Calculated properties

Within hybrid DFT (HSE06), SmMoO4Cl [C2/m] is found to have a volume of the unit cell (Z = 4) of 508.2 Å³ and a volume per atom of 18.15 Å³.